With r2SCAN+rVV10, we obtain for MnTeSe4 (space group #12) a shortest Mn–Se distance of 2.51 Å and a shortest Te–Se distance of 2.77 Å.

Calculations on Hf2TiPd4P4 (space group #6) with PET-OMAD-S (machine-learned potential) yield a bulk modulus K of 153 GPa.